Simulation summary

DFT (r2SCAN) gives Nb5VRu2 [I4/mmm] a shear modulus G of 81.9 GPa, a modulus of elasticity of 219 GPa, a negative ratio of transverse to axial strain of 0.33, a mass per unit volume of 9.21 g cm⁻³, a bulk modulus (K) of 219 GPa and a universal anisotropy factor AU of 0.73. DFT (r2SCAN) gives Mo3B2 [Immm] a Fermi-level density of states of 0.48 per eV per atom. DFT (r2SCAN) gives trigonal InAl2F9 [P321] (remark: signs depend on the cell's orientation) a piezoelectric modulus d11 of 3.1 pC/N and a piezoelectric modulus d14 of -1.5 pC/N. DFT (PBEsol) gives monoclinic BaAs2O6 [C2/c] (uniaxial [001] strain of -1.5%) a calculated bandgap energy of 2.95 eV. optB86b-vdW predicts that LiSr2AuO4 [P4/mmm] has a formation enthalpy of -2.11 eV/atom. rVV10 gives triclinic C6H5FN2 [P-1] (at 1.5 GPa) (remark: doubtful) a directional harmonic mean hole mass ⟨1/mh*⟩⁻¹ of 4.317 m0. r2SCAN with spin–orbit coupling gives orthorhombic Ni5RhCu2 [Immm] an orbital magnetic moment of rhodium with spins along c of 0.050 μB. r2SCAN shifted to the HSE06 gap predicts that monoclinic TlPu(CO3)2 [C2/c] has a static index of refraction (electronic only) of 1.76, a clamped-ion dielectric permittivity ε(∞) of 3.11, a real refractive index (589 nm) of 1.79, a zero-frequency electronic birefringence Δn(0) of 0.117, a Δn(589 nm) of 0.124 and an Abbe number (νd) of 45. DFT (r2SCAN) gives recoil-free γ-ray resonance absorption by tin-119 in tetragonal ScMgSn4 [I4/mcm] a δ(Sn) relative to CaSnO3 or SnO2 of 2.34 mm/s, a Mössbauer quadrupole splitting of tin of -0.96 mm/s, a principal EFG component Vzz at the Sn site of 11.6 ×10²¹ V/m² and a quadrupole asymmetry parameter for tin of 0.12. r2SCAN+rVV10 predicts that orthorhombic Ca3SnTe4 [Cmmm] has an elastic tensor component C44 of 17.5 GPa, an elastic tensor component C55 of 45.7 GPa and an elastic tensor component C66 of 17.7 GPa. mBJ gives P substituting for Si (site 4 of 4) in monoclinic TiSi4C5 [Cm] (substituted fraction x = 1/12) (remark: doubtful) a total spin magnetic moment of the cell of 0.958 μB. SevenNet-l3i5 (machine-learned potential) gives hexagonal LaSc3 [P-6m2] a lowest optical-branch frequency at the BZ center (negative for an imaginary mode) of 36.27 1/cm. r2SCAN+rVV10 predicts that Ag(PF6)2 [P-1] has a Weiss temperature θW of 6.2 K. DFT (r2SCAN) gives orthorhombic Sr2Mn2O4Se [Pnma] (at T = 600 K) a median phonon MFP for thermal transport of 13 nm, a median group velocity of heat-carrying phonons of 2.3 km s⁻¹ and a median relaxation time of heat-carrying phonons of 5.1 ps. r2SCAN with spin–orbit coupling gives mobile electrons in orthorhombic PtOF2 [Pca21] (remark: The undoped crystal's own electrons and holes change the coefficient by 10 μV/K or more up to 10¹⁸ per cm³ at 600 K and up to 10¹⁹ at 900 K, and the second set's often at heavier doping and lower temperature too. Those values hang on the gap, and on giving electrons and holes the same relaxation time. r2SCAN usually makes a gap too narrow. HSE06 gives these bands a gap of 2.24 eV) a largest ratio of power factor to scattering time at 300 K of 6.2 ×10¹⁰ W/(m K² s), a largest ratio of power factor to scattering time at 600 K of 16 ×10¹⁰ W/(m K² s) and a largest ratio of power factor to scattering time at 900 K of 31 ×10¹⁰ W/(m K² s). HISS gives O substituting for N (site 6 of 8) in rhombohedral ordered Hf0.125Zr0.25Ti0.625N [R3m] (doped with 4.17% oxygen) (remark: doubtful: the cells may differ in a second way, such as a distortion that only some of them made, so their differences needn't come from the stated change) a density of states within about 0.4 eV of the Fermi energy of 0.222 states/eV per atom. r2SCAN+rVV10 gives Cd4SiSe6 [Cc] a magnetic moment per atom of 0.00 μB/atom. r2SCAN+rVV10 gives monoclinic C14H17NO5 [P21] an energy separation ΔE to the next valence band of 0.00 eV. r2SCAN+rVV10 with HSE06 band edges gives Al substituting for Mg in spinel Y2MgSe4 (optimal growth conditions for forming the defect) a formation energy (charge +1, Fermi level at VBM) of -1.41 eV and a formation energy (charge 0, Fermi level at VBM) of 0.72 eV. DFT (r2SCAN) gives hexagonal ErPtIn [P-62m] a bulk modulus K of 115 GPa. r2SCAN and HSE06 gives CaFeOS [P63mc] a longitudinal piezoelectric e constant maximised over direction of 0.57 C m⁻², a highest longitudinal piezoelectric charge constant d of 10.8 pC/N, a largest shear piezoelectric strain coefficient of 18.2 pC/N, a hydrostatic piezoelectric strain coefficient (magnitude) of 0.0 pC/N, a largest longitudinal open-circuit electric field per unit uniaxial stress of 102 mV m/N and a (k_t²)_max of 2.6 %. DFT (r2SCAN) predicts that monoclinic Sc5SiTe5 [Cm] has a mean atomic volume of 26.6 Å3/atom. r2SCAN+rVV10, without spin-orbit coupling, averaged at 300 K, over all directions predicts that Cs4TlBr6 [P4/mnc] has an average effective mass of holes of 1.37 m0. DFT (r2SCAN) predicts that tetragonal ZrNi9Al2 [P4/mmm] has a principal EFG component Vzz at the Zr site of 0.76 ×10²¹ V/m², a quadrupole asymmetry parameter for zirconium of 0.00, a magnitude of CQ(Zr) of 3.21 MHz, a frequency of the uppermost Zr NQR line of 0.964 MHz, a principal EFG component Vzz at the Al site of -0.07 ×10²¹ V/m² and a quadrupole asymmetry parameter for aluminum of 0.00.